DFT results

Formula & Symmetry & Method & Heat capacity at constant pressure at 300 K by PBEsol [J/(mol K)] \\
\hline
cubic Tl$_4$TmNa$_3$ & Im-3m & PBEsol, quasi-harmonic to first order, at constant pressure, with the electrons' part, if any & 204.0 \\